formula, symmetry, method, isotropic shear modulus μ (Hill approximation) [GPa], isotropic Young's modulus in the Voigt–Reuss–Hill (VRH) scheme [GPa], VRH Poisson's ratio, aggregate compressional wave velocity VP [km/s], polycrystalline shear wave velocity [km/s], elastic-constant Debye temperature TD [K]
Fe2N3NaSr2, "Cc, monoclinic", PET-OMat-S (machine-learned potential), 30.31, 77.49, 0.278, 4.684, 2.597, 340.0